{"compound": "Ge1 I2 La2", "space_group": "R-3m, No. 166", "method": "r2SCAN+rVV10", "root-mean-square displacement of La along one axis at 298 K [Å]": 0.093, "root-mean-square displacement of Ge along one axis at 298 K [Å]": 0.095, "root-mean-square displacement of I along one axis at 298 K [Å]": 0.119}
{"compound": "BaSrAs2", "space_group": "P-62m", "system": "electrons", "method": "r2SCAN with spin–orbit coupling", "remark": "The undoped crystal's own electrons and holes change the coefficient by 10 μV/K or more up to 10¹⁸ per cm³ at 600 K and up to 10¹⁹ at 900 K, and the second set's often at heavier doping and lower temperature too. Those values hang on the gap, and on giving electrons and holes the same relaxation time. r2SCAN usually makes a gap too narrow. HSE06 gives these bands a gap of 0.82 eV", "maximum PF/τ at 300 K [×10¹⁰ W/(m K² s)]": 23, "maximum PF/τ at 600 K [×10¹⁰ W/(m K² s)]": 53, "maximum PF/τ at 900 K [×10¹⁰ W/(m K² s)]": 76}
{"compound": "sodium metasilicate (Na2SiO3)", "space_group": "Cmc2_1, No. 36", "method": "HSE06", "calculated lowest direct bandgap [eV]": 6.16}
{"compound": "F6 Fe1 In1", "space_group": "P-31c, No. 163", "method": "r2SCAN+U", "number of electrons in occupied 2p states per F atom": 5.7, "VBM-referenced center of mass of the occupied F 2p partial DOS [eV]": -1.84}
{"compound": "Ti5Sn3", "space_group": "P63/mcm", "method": "r2SCAN+rVV10, for the best-conducting or the mean polarisation", "remark": "above a zero of ε1 at 0.85 eV that is too damped to count", "lowest plasmon energy ħω_p (highest-conductivity or averaged polarization) [eV]": 16.57}
{"compound": "Ni1 Pd12 Zn3", "space_group": "P4/mmm, No. 123", "method": "r²SCAN", "nickel site moment [μ_B]": 1.01}
{"compound": "film of Fddd titanium digermanide (111) on Fm-3m tantalum nitride (100)", "method": "r2SCAN+rVV10", "ideal work of separation (W_sep) [J m-2]": 1.92, "shortest interatomic distance across the interface [Å]": 2.59, "work function difference (TiGe2 minus TaN) [eV]": 1.50}
{"compound": "In1 Se3 Sn1", "space_group": "P-1, No. 2", "system": "free carriers (electrons)", "method": "HSE06 with spin–orbit coupling", "S at carrier concentration 1e+18 cm⁻³ and T = 300 K [uV/K]": 3, "S at carrier concentration 1e+19 cm⁻³ and T = 300 K [uV/K]": 3, "S at carrier concentration 1e+20 cm⁻³ and T = 300 K [uV/K]": 3, "S at carrier concentration 1e+21 cm⁻³ and T = 300 K [uV/K]": -2}